{"compound": "CrSbF6", "space_group": "No. 148", "method": "GGA-PBEsol", "remark": "doubtful: two programs disagree under PBEsol", "unit cell volume (hexagonal axes) [Å³]": 362.7, "number of formula units Z": 3}
{"compound": "Cd", "space_group": "No. 166", "method": "GGA-PBEsol", "unit cell volume (hexagonal axes, 3 atoms) [Å³]": 62.94}
{"compound": "intermetallic Sc2AlBi3", "space_group": "No. 187", "method": "GGA-PBEsol", "unit cell volume [Å³]": 159.5, "number of atoms in the cell": 6, "volume per atom [Å³]": 26.58}
{"compound": "InAsS3", "space_group": "Pnma", "method": "r²SCAN+rVV10", "unit cell volume (Z = 4) [Å³]": 460.6}
{"compound": "Mg2Y3Au3Zn", "space_group": "Amm2", "method": "r²SCAN", "unit cell volume [Å³]": 394.0, "number of atoms in the cell": 18, "volume per atom [Å³]": 21.89}
{"compound": "U2Fe12P7", "space_group": "P-6", "method": "r²SCAN", "unit cell volume [Å³]": 254.5, "number of formula units Z": 1}
{"compound": "lead tin oxide (PbSnO3)", "space_group": "No. 99", "method": "vdW-DF-cx", "unit cell volume (Z = 1) [Å³]": 71.11}
{"compound": "D022 Al3V", "space_group": "No. 139", "method": "r²SCAN", "unit cell volume [Å³]": 115.5, "number of formula units Z": 2}